Ca2MgZn (Fm-3m) by r2SCAN → net magnetic moment 0.00 μB/formula unit